Formula	Space group	Case	Theory	Result
RhLaP	No. 109	-	r2SCAN meta-GGA	ρ(300 K) for 8 nm × 8 nm wire (r2SCAN, SOC-corrected where applicable) 77.6 micro-ohm cm; Drude relaxation time at 300 K (r2SCAN, with any spin-orbit correction) 6.6 fs; phonon-limited resistivity at 77 K from the Ziman formula (r2SCAN, including any spin-orbit correction) 12.24 micro-ohm cm; Drude plasma frequency from r2SCAN, SOC-corrected where applicable 3.22 eV; d ln ρ_e-ph/dT at T = 300 K (r2SCAN, SOC-corrected where applicable) 0.359 % per K; maximum-to-minimum directional resistivity ratio from r2SCAN with any spin-orbit coupling correction 1.37
AgGeTeO6	No. 15	temperature: 300 K	r2SCAN meta-GGA	cubic anharmonicity of the forces at classical thermal amplitudes as a percentage of the harmonic term 13; percent of heat-carrying phonon scattering due to four-phonon processes 8; coherences' conductivity κ_C as a percentage of total lattice thermal conductivity 3
cubic ScPt3(100)/orthorhombic Bi2GeO5(100) junction, coincidence cell 2	-	-	r2SCAN+rVV10	minimum interfacial distance 2.08 Å; dipole-induced potential shift at the interface -0.872 eV
LaKSiS4	No. 4	-	r2SCAN+rVV10	K-projected mean phonon frequency 100 1/cm; La-projected mean phonon frequency 105 1/cm; Si-projected mean phonon frequency 401 1/cm; S-projected mean phonon frequency 234 1/cm